{"formula": "a-Si–N (42.9 at.% Si and 57.1 at.% N)", "case": "Pd_Si, mean value for the sites sampled", "xc": "hybrid DFT (HSE06)", "remark": "this method missed its lab check in oxides; a learned potential made the glass", "vertical level above valence band (charge -2 to -1) [eV]": 1.16, "vertical level below conduction band (charge -2 to -1) [eV]": 3.01, "vertical level above valence band (charge -3 to -2) [eV]": 2.08, "vertical level below conduction band (charge -3 to -2) [eV]": 2.13}
{"formula": "a-O₀.₆₆₆₇Zr₀.₃₃₃₃", "case": "Va_O, mean value for the sites sampled", "xc": "hybrid DFT (HSE06)", "remark": "this method missed its lab check; a learned potential made the glass", "vertical level above valence band (charge +1 to +2) [eV]": 2.99, "vertical level below conduction band (charge +1 to +2) [eV]": 2.22, "vertical level above valence band (charge 0 to +1) [eV]": 3.15, "vertical level below conduction band (charge 0 to +1) [eV]": 2.06, "vertical level above valence band (charge -1 to 0) [eV]": 3.78, "vertical level below conduction band (charge -1 to 0) [eV]": 1.47}
{"formula": "a-Si₀.₄N₀.₄O₀.₂", "case": "As_Si, mean value for the sites sampled", "xc": "hybrid DFT (HSE06)", "remark": "this method missed its lab check in oxides; a learned potential made the glass", "vertical level above valence band (charge +1 to 0) [eV]": 3.94, "vertical level below conduction band (charge +1 to 0) [eV]": 0.74, "vertical level above valence band (charge 0 to +1) [eV]": 0.15, "vertical level below conduction band (charge 0 to +1) [eV]": 4.63, "vertical level above valence band (charge 0 to -1) [eV]": 3.43, "vertical level below conduction band (charge 0 to -1) [eV]": 1.35}
{"formula": "a-O₀.₅₇₁₄In₀.₁₄₂₉Ga₀.₁₄₂₉Zn₀.₁₄₂₉", "case": "As_Ga, mean value for the sites sampled", "xc": "hybrid DFT (HSE06)", "remark": "this method missed its lab check; a learned potential made the glass; only 3 of 6 sites gave a value", "vertical level above valence band (charge -1 to 0) [eV]": 1.83, "vertical level below conduction band (charge -1 to 0) [eV]": 0.94}